Calculated properties

Q: What does RPBE give for ScYAl2N4 in R3m?
A: The cell volume V (hexagonal axes) is 263.7 Å³, the number of atoms in the cell is 24 and the volume per atom is 10.99 Å³.

Task: estimate the MACE-MPA-0 (machine-learned potential) result for MoPtTi2 in P4/mmm.
Answer: unit cell volume 63.03 Å³ and number of atoms in the cell 4

Q: What does r2SCAN+rVV10 give for AsCoS in Pca21?
A: The volume of the unit cell (12 atoms) is 170.3 Å³.

Q: What does r2SCAN+rVV10 give for Bi-I?
A: The unit cell volume (hexagonal axes, 6 atoms) is 213.0 Å³.

Q: What does DFT-PBEsol give for Ge3C in P-4m2?
A: The unit cell volume is 67.30 Å³ and the number of formula units Z is 1.

Q: What does DFT (r2SCAN) give for AgNO3 in R-3c?
A: The volume of the unit cell (hexagonal axes) is 392.5 Å³ and the number of formula units Z is 6.

Task: estimate the DFT (r2SCAN) result for Ba8Ta7O24 in P-3m1.
Answer: conventional cell volume 550.3 Å³ and number of formula units Z 1

Task: estimate the PBE+D3(BJ) result for F6KNaZn2 in Fm-3m.
Answer: volume of the conventional unit cell 534.7 Å³, number of formula units Z 4 and volume per atom 13.37 Å³

Task: estimate the PET-MAD-S 1.6 (machine-learned potential) result for FS3ScZn2 in P-6m2.
Answer: cell volume (7 atoms) 109.3 Å³ and volume per atom 15.62 Å³

Q: What does DFT (r2SCAN) give for KO2 in Immm?
A: The volume of the conventional unit cell (6 atoms) is 100.8 Å³.

Q: What does PBE0 give for EuMnO3 in Pnma?
A: The unit cell volume is 234.2 Å³ and the number of formula units Z is 4.

Task: estimate the GAM result for CuGaMgPd in F-43m.
Answer: conventional cell volume (Z = 4) 243.8 Å³